DFT results

a learned potential, on slabs that it relaxed and DFT didn't predicts that Hf2CuBi2 (I4/mmm) has an area-weighted surface energy of the Wulff shape (MLIP-relaxed slabs, no DFT relaxation) of 0.44 J/m2, a fractional contribution of the dominant facet family to the Wulff surface area, using MLFF-relaxed rather than DFT-relaxed slabs of 59 %, a flatness of the Wulff construction from slabs optimized with a machine-learned interatomic potential and not with DFT of 3.24, an elongation of the equilibrium crystal shape from slabs relaxed with a machine-learned potential rather than DFT of 1 and an ECS sphericity from MLFF-relaxed slabs without DFT relaxation of 0.73.